DFT results

Formula, Symmetry, Functional, Change in the lowest direct HSE06 energy gap per unit volumetric strain [eV]
Tl4CdI6, P4/mnc, HSE06 under pressure (with r2SCAN+rVV10's cells and pressures), 2.87
NaAuF4, I4/mcm, HSE06 under pressure (with r2SCAN's cells and pressures), 1.14